DFT results

Calculations on wolframite InTaO4 (space group P2/c) (+1% biaxial strain in the (001) plane, other dimensions held) with DFT-PBEsol yield a directionally averaged hole effective mass (harmonic mean) of 2.017 m0, a strain energy of 2.645 meV per atom and an average in-plane normal stress (+ tensile, − compressive) of 3.879 GPa. Calculations on H₆InGaN₂F₆ (space group Cm) (biaxial ε_∥ = -1%, (001) plane) with DFT (LDA) (remark: doubtful) yield a directionally averaged hole effective mass (harmonic mean) of 4.393 m0. Calculations on Ac₂SeSBr₂ (space group P4̄m2) with DFT-PBEsol yield a directionally averaged hole effective mass (harmonic mean) of 0.770 m0, a G_H of 15.72 GPa, a Young's modulus (Voigt–Reuss–Hill average) of 42.54 GPa, an elastic modulus C11 of 68.93 GPa and an elastic modulus C12 of 52.47 GPa. Calculations on YAgPb₂S₄ (space group P2/m) with DFT-PBEsol (remark: doubtful) yield a directionally averaged hole effective mass (harmonic mean) of 0.377 m0. Calculations on NaLuPoTe (space group R-3m) (2 + 2 superlattice) with DFT-PBEsol yield a directionally averaged hole effective mass (harmonic mean) of 0.227 m0, a G_H of 19.31 GPa, a Young's modulus (Voigt–Reuss–Hill average) of 48.05 GPa, an elastic modulus C11 of 66.78 GPa, an elastic modulus C12 of 17.74 GPa and an elastic modulus C13 of 18.53 GPa. With DFT (r2SCAN), we obtain for delafossite LaCuO2 (space group R-3m) (+3% biaxial strain in the (11-20) plane) (remark: doubtful) a directionally averaged hole effective mass (harmonic mean) of 2.322 m0.